Computed values

Experiment gives CdO (Fm-3m) a formation enthalpy of -254.6 kJ/mol (cubic, 293 K). revPBE+D3 predicts that CdO (Fm-3m) has a heat of formation of -1.03 eV per atom.